[PBEsol, with the gap widened to HSE06's] BaSm2PtO5 [P4/mbm] (remark: 4f levels left out): electronic dielectric constant with a scissor shift to the HSE06 band gap = 4.9, static relative permittivity εr with the bandgap opened to match HSE06 = 32.2